{"formula": "LaRh2As2", "sg": "P4/nmm", "xc": "PBE", "cell volume (Z = 2) [Å³]": 189.5, "volume per atom [Å³]": 18.95}
{"formula": "AsCs4PZn", "sg": "R3m, no. 160", "xc": "MACE-MPA-0 (machine-learned potential)", "cell volume (hexagonal axes) [Å³]": 943.2, "number of atoms in the cell": 21}
{"formula": "MgCu2SnOSe3", "sg": "Cm", "xc": "r2SCAN", "cell volume (16 atoms) [Å³]": 328.9}
{"formula": "ordered In0.5Ga0.5N", "sg": "P3m1, no. 156", "xc": "PBEsol", "cell volume [Å³]": 53.69, "number of atoms in the cell": 4}
{"formula": "ordered Si0.25Ge0.75Cl2", "sg": "Pm, no. 6", "xc": "LDA", "cell volume (12 atoms) [Å³]": 311.7}
{"formula": "BAs", "sg": "P-6m2", "xc": "LDA", "cell volume (4 atoms) [Å³]": 70.37}
{"formula": "AsNpTe", "sg": "P21/m, no. 11", "xc": "r²SCAN+rVV10", "cell volume [Å³]": 156.2, "number of atoms in the cell": 6}
{"formula": "ordered Cs0.5Rb0.5S2", "sg": "I-42d, no. 122", "xc": "r²SCAN+rVV10", "cell volume (48 atoms) [Å³]": 1597}
{"formula": "GaO", "sg": "Imm2", "xc": "r²SCANh", "cell volume (Z = 4) [Å³]": 121.6}
{"formula": "AlLuO3", "sg": "R32, no. 155", "xc": "optB88-vdW", "cell volume (hexagonal axes, 30 atoms) [Å³]": 339.9}
{"formula": "Ba4ClSbTe2", "sg": "I4/mmm, no. 139", "xc": "PET-MAD-S 1.6 (machine-learned potential)", "cell volume [Å³]": 678.0, "number of atoms in the cell": 16}
{"formula": "Lu3YO6", "sg": "R-3", "xc": "r2SCAN", "cell volume (hexagonal axes) [Å³]": 858.7, "number of atoms in the cell": 60}
{"formula": "La6LuSe8", "sg": "Fm-3m, no. 225", "xc": "r2SCAN", "cell volume (Z = 4) [Å³]": 1785, "volume per atom [Å³]": 29.75}
{"formula": "N3NbZr2", "sg": "P-3m1, no. 164", "xc": "PET-OMat-S (machine-learned potential)", "cell volume (Z = 1) [Å³]": 70.46}
{"formula": "CaS2Sc", "sg": "R-3m, no. 166", "xc": "r2SCAN", "cell volume (hexagonal axes, Z = 3) [Å³]": 239.4, "volume per atom [Å³]": 19.95}
{"formula": "Se6TaW2", "sg": "Cm, no. 8", "xc": "rev-vdW-DF2", "cell volume [Å³]": 376.6, "number of formula units Z": 2}
{"formula": "AlGa2Ru2", "sg": "I4/mmm, no. 139", "xc": "r2SCAN", "cell volume [Å³]": 137.0, "number of formula units Z": 2}
{"formula": "N4PbSi2", "sg": "P21/m, no. 11", "xc": "GFN1-xTB (tight binding)", "cell volume (14 atoms) [Å³]": 192.2}
{"formula": "OZr4", "sg": "Pm-3m, no. 221", "xc": "r²SCAN+SOC", "cell volume (Z = 1) [Å³]": 94.10}
{"formula": "Ca3Pd5Zn2", "sg": "P4/mbm", "xc": "r2SCAN", "cell volume (20 atoms) [Å³]": 378.6}
{"formula": "AuKTe2", "sg": "Pmmm, no. 47", "xc": "HSEsol", "cell volume [Å³]": 144.2, "number of formula units Z": 1}
{"formula": "WC-type AsTa", "xc": "PBEsol", "cell volume [Å³]": 34.12, "number of formula units Z": 1}
{"formula": "Bi3In4Sb", "sg": "Amm2, no. 38", "xc": "SevenNet-l3i5 (machine-learned potential)", "cell volume (Z = 2) [Å³]": 496.9}
{"formula": "MnSiO3", "sg": "R-3", "xc": "r²SCAN+U", "cell volume (hexagonal axes) [Å³]": 285.3, "number of atoms in the cell": 30}
{"formula": "CoMo3", "sg": "Pm-3n, no. 223", "xc": "HSE12s", "remark": "doubtful", "cell volume (Z = 2) [Å³]": 118.6, "volume per atom [Å³]": 14.83}
{"formula": "N5Nb3Zr2", "sg": "R-3m, no. 166", "xc": "PBE", "cell volume (hexagonal axes, Z = 3) [Å³]": 338.8}
{"formula": "N2OSiZr", "sg": "Cc, no. 9", "xc": "LDA", "cell volume (Z = 4) [Å³]": 302.0}
{"formula": "HfNbSc2Si2", "sg": "P-4m2, no. 115", "xc": "r2SCAN", "cell volume [Å³]": 116.2, "number of atoms in the cell": 6}
{"formula": "BaGe3Te4", "sg": "Pm", "xc": "HSE06", "cell volume (8 atoms) [Å³]": 255.3, "volume per atom [Å³]": 31.91}
{"formula": "brucite (H2MgO2)", "xc": "LDA", "cell volume (Z = 1) [Å³]": 37.77}
{"formula": "half-Heusler BiNiY", "xc": "PET-OMat-S (machine-learned potential)", "cell volume [Å³]": 273.0, "number of atoms in the cell": 12}
{"formula": "CuN2RbV", "sg": "P-4m2, no. 115", "xc": "MACE-MPA-0 (machine-learned potential)", "cell volume (Z = 1) [Å³]": 84.02}